[HSE06] Hg₂SiTe₄ (space group I4̄2m, tetragonal): unit cell volume = 485.2 Å³, number of atoms in the cell = 14, volume per atom = 34.66 Å³
[SCAN+rVV10] Ir₂PbGe (space group P6̄m2, hexagonal): unit cell volume (4 atoms) = 72.21 Å³
[PBEsol] rhombohedral boron carbide: unit cell volume (hexagonal axes) = 330.0 Å³, number of formula units Z = 9
[PET-MAD-S 1.6 (machine-learned potential)] Ga₂AlN₃ (space group I4̄m2, tetragonal): unit cell volume = 132.7 Å³, number of atoms in the cell = 12
[revPBE] Zn6S5Te (space group P3m1): unit cell volume = 272.6 Å³, number of formula units Z = 1
[r2SCAN+rVV10] RbAgCdS₂ (space group Cmme, orthorhombic): unit cell volume (Z = 4) = 521.2 Å³
[r²SCAN] rock-salt cadmium sulfide (space group Fm3̄m, cubic): unit cell volume = 162.8 Å³, number of atoms in the cell = 8
[r2SCAN+U] CaPtF₆ (calcium hexafluoroplatinate) (space group R3̄, rhombohedral): unit cell volume (hexagonal axes) = 351.4 Å³, number of atoms in the cell = 24
[HSE06] RuPt (space group P4/mmm, tetragonal): unit cell volume = 28.25 Å³, number of atoms in the cell = 2, volume per atom = 14.12 Å³
[PBEsol] RuN₄ (space group P1̄, triclinic): unit cell volume = 41.18 Å³, number of formula units Z = 1
[EAM (force field)] TiAu₃ (space group Fmmm, orthorhombic) (remark: doubtful: it relaxed to a cell whose proportions differ from the given one's by over 8%): unit cell volume = 280.2 Å³, number of atoms in the cell = 16, volume per atom = 17.51 Å³
[r²SCAN] Ba₂EuCu₄O₈ (space group Cmmm, orthorhombic): unit cell volume (Z = 2) = 407.7 Å³
[PBEsol] SrZrSe₃ (strontium zirconium selenide) (space group Pnma, orthorhombic): unit cell volume = 498.6 Å³, number of atoms in the cell = 20
[r2SCAN+rVV10] Mg₃NF₃ (space group Pm3̄m, cubic): unit cell volume (Z = 1) = 73.78 Å³, volume per atom = 10.54 Å³
[HSE06] CsLiGa₂Se₂Cl₄ (space group P1, triclinic): unit cell volume = 299.2 Å³, number of formula units Z = 1, volume per atom = 29.92 Å³
[r²SCAN] YFe₄B₂ (space group Cmmm, orthorhombic): unit cell volume = 164.8 Å³, number of atoms in the cell = 14